Calculated properties

Within r²SCAN, Nb2Ni2Si3 in Cmcm is found to have a unit cell volume (28 atoms) of 380.0 Å³ and a volume per atom of 13.57 Å³.
titanium orthosilicate in P321, no. 150 was studied in PET-MAD-S 1.6+D3(BJ) (machine-learned potential), where its unit cell volume (12 atoms) equals 216.4 Å³.